Computed values

[DFT (r2SCAN)] rhombohedral Zr6AlN (R-3, #148): Zr–N nearest-neighbor distance = 2.25 Å, Zr–Al nearest-neighbor distance = 3.10 Å
[DFT (r2SCAN)] tetragonal La2Cu4GaGe3 (P-4m2, #115): Cu–Ge nearest-neighbor distance = 2.44 Å, Cu–Ga nearest-neighbor distance = 2.49 Å, La–Ge nearest-neighbor distance = 3.21 Å
[DFT (r2SCAN)] Rh3In2Ga (Cmmm): Rh–Ga nearest-neighbor distance = 2.60 Å, Rh–In nearest-neighbor distance = 2.68 Å
[r2SCAN+U] triclinic Ba2NdMoO6 (P-1, #2): Mo–O nearest-neighbor distance = 1.91 Å, Nd–O nearest-neighbor distance = 2.33 Å, Ba–O nearest-neighbor distance = 2.75 Å
[DFT (r2SCAN)] orthorhombic Y2InAl2 (Cmmm, #65): Al–Al nearest-neighbor distance = 2.65 Å, In–Al nearest-neighbor distance = 2.94 Å, Y–Al nearest-neighbor distance = 3.10 Å
[DFT (r2SCAN)] Sc3AuGa5 (P-62m): Ga–Ga nearest-neighbor distance = 2.54 Å, Au–Ga nearest-neighbor distance = 2.67 Å, Sc–Au nearest-neighbor distance = 2.83 Å
[DFT (r2SCAN)] orthorhombic Ti4VIr3 (Pmmm, #47): Ti–V nearest-neighbor distance = 2.61 Å, Ti–Ir nearest-neighbor distance = 2.65 Å
[r2SCAN+U] Cs2NaUBr6 (Fm-3m): Na–Br nearest-neighbor distance = 2.88 Å, U–Br nearest-neighbor distance = 2.90 Å, Cs–Br nearest-neighbor distance = 4.09 Å
[DFT (r2SCAN)] orthorhombic Y3Ga2Sn2 (Immm, #71): Ga–Ga nearest-neighbor distance = 2.38 Å, Ga–Sn nearest-neighbor distance = 2.66 Å, Y–Sn nearest-neighbor distance = 3.10 Å, Y–Ga nearest-neighbor distance = 3.13 Å
[DFT (r2SCAN)] tetragonal HfCr2Al5 (I4/mmm, #139): Cr–Al nearest-neighbor distance = 2.63 Å, Hf–Al nearest-neighbor distance = 2.85 Å
[r2SCAN+U] gamma-LiV2O5: V–O nearest-neighbor distance = 1.61 Å, Li–O nearest-neighbor distance = 1.96 Å
[DFT (r2SCAN)] monoclinic Ca2Os2O7 (C2, #5): Os–O nearest-neighbor distance = 1.88 Å, Ca–O nearest-neighbor distance = 2.22 Å
[r2SCAN+U] monoclinic Mn4OF8 (Cc, #9): Mn–O nearest-neighbor distance = 1.84 Å, Mn–F nearest-neighbor distance = 1.86 Å
[r2SCAN+rVV10] monoclinic LiYBr4 (P2/m, #10): Y–Br nearest-neighbor distance = 2.74 Å, Li–Br nearest-neighbor distance = 2.75 Å
[DFT (r2SCAN)] monoclinic SrSc2Si3O10 (P2_1/m, #11): Si–O nearest-neighbor distance = 1.61 Å, Sc–O nearest-neighbor distance = 2.06 Å, Sr–O nearest-neighbor distance = 2.54 Å
[r2SCAN+rVV10] C16H28N2NiO10S4 (P-1): H–O nearest-neighbor distance = 0.97 Å, N–H nearest-neighbor distance = 1.04 Å, H–C nearest-neighbor distance = 1.09 Å, C–O nearest-neighbor distance = 1.22 Å, C–S nearest-neighbor distance = 1.71 Å, Ni–S nearest-neighbor distance = 2.16 Å